Computed values

Q: What does r2SCAN meta-GGA give for delafossite LuAgO2 in R-3m?
A: The unit-cell volume (hexagonal axes) is 187.2 Å³, the number of formula units Z is 3 and the volume per atom is 15.60 Å³.

Task: estimate the DFT (PBEsol) result for La2Co2NiPt in Imm2.
Answer: cell volume 230.3 Å³, number of atoms in the cell 12 and volume per atom 19.19 Å³